First-principles data

orthorhombic Ga2BAs2Sb [Imm2, orthorhombic] was studied in PET-OMat-S+D3(BJ) (machine-learned potential), where its unit cell volume equals 252.8 Å³ and its number of atoms in the cell equals 12.
Within r²SCAN+rVV10, CuHgInI6 [Cc] is found to have a unit cell volume (Z = 4) of 1566 Å³ and a volume per atom of 43.50 Å³.
Within r2SCAN, Cs2FeH4 [I4/mmm] is found to have a unit cell volume of 342.9 Å³ and a number of formula units Z of 2.
Within HSE06, monoclinic In3AsP2 [Cc, monoclinic] is found to have a unit cell volume of 637.4 Å³, a number of atoms in the cell of 24 and a volume per atom of 26.56 Å³.
Within PBEsol, Pb2WO5 [C2/c] is found to have a unit cell volume of 471.9 Å³ and a number of atoms in the cell of 32.
Within r2SCAN, monoclinic Y2NiSi2 [C2/m, monoclinic] is found to have a unit cell volume (Z = 4) of 378.4 Å³.
coesite (silicon(IV) oxide) was studied in non-SCC DFTB (tight binding), where its unit cell volume equals 528.7 Å³ and its number of atoms in the cell equals 48.
Within r2SCAN, orthorhombic yttrium selenide fluoride [Pnma, orthorhombic] (remark: doubtful) is found to have a unit cell volume (Z = 4) of 262.9 Å³.
Within r²SCAN+rVV10, monoclinic MnSnTe4 [P2/m, monoclinic] is found to have a unit cell volume (Z = 1) of 177.1 Å³ and a volume per atom of 29.52 Å³.
Within MACE-MPA-0 (machine-learned potential), trigonal GaAlP2 [P3m1, trigonal] is found to have a unit cell volume of 83.76 Å³, a number of formula units Z of 1 and a volume per atom of 20.94 Å³.
Within r²SCAN+rVV10, orthorhombic La3IrS2 [Immm, orthorhombic] is found to have a unit cell volume of 313.7 Å³ and a number of atoms in the cell of 12.
Within PET-MAD-S 1.6 (machine-learned potential), YSF [P-6m2] is found to have a unit cell volume (3 atoms) of 50.70 Å³ and a volume per atom of 16.90 Å³.
monoclinic Sc3InAl2N6 [Cm, monoclinic] was studied in PBEsol, where its unit cell volume equals 251.1 Å³, its number of atoms in the cell equals 24 and its volume per atom equals 10.46 Å³.
Within PET-OMAD-S (machine-learned potential), TaTi4C5 [I4/m] is found to have a unit cell volume (20 atoms) of 202.0 Å³ and a volume per atom of 10.10 Å³.
Within SevenNet-l3i5 (machine-learned potential), ScMnGe [P4/nmm] is found to have a unit cell volume (Z = 2) of 101.6 Å³.
tetragonal Hf2ZrSnO8 [P-42m, tetragonal] was studied in PBEsol, where its unit cell volume (12 atoms) equals 132.0 Å³.
monoclinic Ca3LaPd2Zn4 [C2, monoclinic] was studied in HISS, where its unit cell volume (Z = 2) equals 456.8 Å³.
trigonal caesium tellurite [P-3, trigonal] was studied in r2SCAN, where its unit cell volume (12 atoms) equals 319.7 Å³ and its volume per atom equals 26.64 Å³.
tetragonal zirconium orthogermanate [I4_1md, tetragonal] was studied in MS1, where its unit cell volume (Z = 4) equals 270.1 Å³.
cubic ordered Ba0.5Sr0.5 [Fd-3m, cubic] was studied in r²SCAN+SOC, where its unit cell volume (16 atoms) equals 961.8 Å³.
tetragonal BaAuGa2Al [I-4m2, tetragonal] was studied in optPBE-vdW, where its unit cell volume equals 233.3 Å³ and its number of atoms in the cell equals 10.
Within SevenNet-l3i5 (machine-learned potential), CsRb3Na2P2 [P3m1] is found to have a unit cell volume (8 atoms) of 287.2 Å³ and a volume per atom of 35.90 Å³.
monoclinic Ga2AlTe3 [C2/m, monoclinic] was studied in r²SCAN+rVV10, where its unit cell volume equals 740.2 Å³, its number of formula units Z equals 4 and its volume per atom equals 30.84 Å³.
monoclinic Cs4CdZnPb2 [C2/m, monoclinic] was studied in MACE-MPA-0 (machine-learned potential), where its unit cell volume equals 757.1 Å³ and its number of formula units Z equals 2.